{"formula": "cubic cesium lead trifluoride", "xc": "DFT (LDA)", "unit cell volume (5 atoms) [Å³]": 104.0}